LiSrGa (P-6m2) by PBE → total magnetic moment 0.00 μB per formula unit
Lu3GaO6 (R3) by HSE06 → total magnetic moment 0.00 μB per formula unit
FeNiB2 (I41md) by LDA (remark: other calculations of this phase find no net moment) → total magnetic moment 0.74 μB per formula unit
Cu3Au-type PtNi3 by r2SCAN → total magnetic moment 2.85 μB per formula unit
CeNi2Ga2 (I4/mmm) by r2SCAN (remark: doubtful; another spin order may be lower) → total magnetic moment 1.06 μB per formula unit
τ-manganese aluminum by PBE (remark: other calculations of this phase find no net moment) → total magnetic moment 2.40 μB per formula unit
YBiTe (P3m1) by r2SCAN+rVV10 → total magnetic moment 0.00 μB per formula unit
Ba3(BO3)As (P63/mmc) by r2SCAN+rVV10 → total magnetic moment 0.00 μB per formula unit
CsCl-type LuPd (Pm-3m) by vdW-DF2 → total magnetic moment 0.00 μB per formula unit
HfRh3 (Pm-3m) by vdW-DF3-opt2 → total magnetic moment 0.00 μB per formula unit
ytterbium oxysulfide (Yb2O2S) (P-3m1) by r2SCAN → total magnetic moment 0.00 μB per formula unit
LiFe2B2 (I4/mmm) by r2SCAN → total magnetic moment 0.00 μB per formula unit